DFT results

[r2SCAN+rVV10] Sn₃S₄ (101̄) surface (space group C2/m): surface energy γ = 0.30 J/m2
[DFT (r2SCAN)] stishovite (silica) (space group P4₂/mnm), (110)-oriented surface: surface energy γ = 1.43 J/m2; vs measured: SiO2 (amorphous): mean surface energy 0.26 J/m² (296 K, total surface energy (enthalpy), heat of solution)
[DFT (r2SCAN)] GdFeNi₄ (130) surface (space group Cmmm): surface energy γ = 2.09 J/m2
[DFT (r2SCAN)] LiMnN₂ (101) surface (space group I4̄2d): surface energy γ = 1.15 J/m2
[DFT (r2SCAN)] W₁₆O₄₇(O₂) (space group P1), (110)-oriented surface: surface energy γ = 0.41 J/m2
[DFT (r2SCAN)] AgZn₂InS₄ (102) surface (space group I4̄2m): surface energy γ = 0.49 J/m2
[DFT (r2SCAN)] Cd₃₁SnSe₂₄S₈ (010) surface (space group P1): surface energy γ = 0.31 J/m2
[r2SCAN+SOC] Mg₅Rh₆Cu (001) surface (space group Immm), 6.5 Å slab (remark: doubtful: it includes the strain energy of another functional's geometry): surface energy γ = 1.77 J/m2
[DFT (r2SCAN)] gallium phosphide (100) surface (space group Cm): surface energy γ = 0.60 J/m2; vs measured: GaP (F-43m): surface energy 2.6 J/m² (single crystal, (100) face, indentation bend fracture)
[DFT (r2SCAN)] Ni5Si4 (space group P21/m), (110) surface, no spin: surface energy γ = 1.93 J/m2
[DFT (r2SCAN)] scandium polonide (101̄2) surface (space group P6₃/mmc): surface energy γ = 0.62 J/m2
[DFT (r2SCAN)] Ni₃SnN (100) surface (space group Pm3̄m), without spin polarization: surface energy γ = 0.81 J/m2
[r2SCAN+rVV10] Ti₂Ru₃Ni₂Al₃ (100) surface (space group C2/m), 11.9 Å slab: surface energy γ = 2.73 J/m2
[r2SCAN+rVV10] NaCl-type lanthanum phosphide (111) surface, terminated by half a plane of La over P: surface energy γ = 1.71 J/m2
[DFT (r2SCAN)] Fe₅Al₆ (100) surface (space group Immm): surface energy γ = 1.69 J/m2
[DFT (r2SCAN)] LaSnBi (010) surface (space group Cmcm): surface energy γ = 0.87 J/m2
[rev-vdW-DF2] NbAs2 (space group C2/m), (110) surface, 9.3 Å film (remark: doubtful: it includes the strain energy of another functional's geometry): surface energy γ = 1.55 J/m2
[DFT (r2SCAN)] CoScTe (110) surface (space group F4̄3m), without spin polarization: surface energy γ = 1.26 J/m2
[hybrid DFT (HSE06)] CrB-type YSi (space group Cmcm), (001) surface, 5.7 Å film (remark: doubtful: it includes the strain energy of another functional's geometry): surface energy γ = 1.34 J/m2
[DFT (PBEsol)] Ti₅Te (101) surface (space group C2/m): surface energy γ = 1.56 J/m2
[PBEsol+SOC] U2Ru2Sn (space group P4/mbm), (100) surface, 7.5 Å film (remark: doubtful: it includes the strain energy of another functional's geometry): surface energy γ = 1.86 J/m2
[DFT (r2SCAN)] RbK2ScV2O8 (space group P-3m1), (0001) surface: surface energy γ = 0.40 J/m2
[DFT (r2SCAN)] WRu (100) surface (space group P4/mmm): surface energy γ = 2.98 J/m2
[hybrid DFT (HSE06)] Pd₄AuIn (100) surface (space group C2/m), 16.8 Å slab (remark: doubtful: it includes the strain energy of another functional's geometry): surface energy γ = 1.37 J/m2